Formula, Space group, Theory, Atomic volume [Å³ per atom]
RhSbO4, "I41md, #109", DFT (r2SCAN), 11.2